Calculated properties

According to r2SCAN+rVV10, hexagonal boron nitride has an isochoric specific heat at 298 K of 0.783 J/(g K).
At the r2SCAN level, La6O8Se (R-3, no. 148) shows an isochoric specific heat at 298 K of 0.316 J/(g K).
According to r2SCAN+U, Ca2V3O8 (C2/m, no. 12) has an isochoric specific heat at 298 K of 0.674 J/(g K).
At the r2SCAN+U level, Mg2ScWO6 (P1, no. 1) shows an isochoric specific heat at 298 K of 0.501 J/(g K).